Computed values

According to PBEsol+DMFT at 600 K with no U on the anions, Mn2PdO6 (Pnma) has a photon energy at α = 5 × 10⁴ cm⁻¹ for an insulator in DMFT of 1.3 eV, a DMFT-calculated linear absorption coefficient for 633 nm light of 17.4 per μm, a R(633 nm) from DMFT of 33 %, an energy gap of the paramagnetic state in the DFT+DMFT calculation of optical properties of 0.9 eV and an α_sol (200 nm insulator film, DMFT) of 74 %.